kesterite Ag₂ZnSnS₄ | HSE06 | lowest optical phonon frequency at Γ (imaginary shown as negative) 38.86 1/cm
CaAuAs in I41md | PET-OMAD-S (machine-learned potential) | lowest optical phonon frequency at Γ (imaginary shown as negative) 46.36 1/cm
VTiB₂ in Amm2, orthorhombic, pressure: 10 GPa | r2SCAN | lowest optical phonon frequency at Γ (imaginary shown as negative) 320.5 1/cm
Na₂Cu₂ZrTe₄ in C2/m, monoclinic | PBEsol | lowest optical phonon frequency at Γ (imaginary shown as negative) 28.54 1/cm
GaAlSSe2 in Cc, -4.5% biaxial strain in the (001) plane, other dimensions held | PBEsol | lowest optical phonon frequency at Γ (imaginary shown as negative) 59.04 1/cm
AlSe, two-dimensional crystal, under an in-plane biaxial strain of -1% | PBEsol | lowest optical phonon frequency at Γ (imaginary shown as negative) 56.58 1/cm
Cd₃ZnSe₃Te in Cm, monoclinic, ε_[100] = -1.5%, uniaxial | Stillinger-Weber (force field) | lowest optical phonon frequency at Γ (imaginary shown as negative) 65.46 1/cm
Au₃InSb in P-6m2, hexagonal | PBEsol | lowest optical phonon frequency at Γ (imaginary shown as negative) -41.79 1/cm
Ti2TaVGe2 in P-4m2, on the lattice of Ti2ZrVGe2 | r2SCAN | lowest optical phonon frequency at Γ (imaginary shown as negative) 108.5 1/cm
α-PbBiVO₅, pressure: 10 GPa | PBEsol | lowest optical phonon frequency at Γ (imaginary shown as negative) 54.35 1/cm | ε∞ (isotropic average) 6.247 | orientationally averaged refractive index in the long-wavelength limit 2.499
RbCoO₆I in P312, trigonal | PBEsol | lowest optical phonon frequency at Γ (imaginary shown as negative) 68.07 1/cm
In₄HgSeTe₂ in P2/m, monoclinic, pressure: 1 GPa | PBEsol | lowest optical phonon frequency at Γ (imaginary shown as negative) 27.77 1/cm
Mg₂SnPbS₂Se₂ in Cm, monoclinic | PBEsol | lowest optical phonon frequency at Γ (imaginary shown as negative) 55.11 1/cm
W₄S₃Se₅ in P3m1, trigonal, (0001)-plane biaxial strain: +2.4% | r²SCAN+D3(BJ) | lowest optical phonon frequency at Γ (imaginary shown as negative) 15.54 1/cm
Lu2CCl2 in R-3m, at 4.5 GPa | LDA | lowest optical phonon frequency at Γ (imaginary shown as negative) 102.3 1/cm
ZnAlAsSe in R3m, rhombohedral | PBEsol+D3(BJ) | lowest optical phonon frequency at Γ (imaginary shown as negative) 56.37 1/cm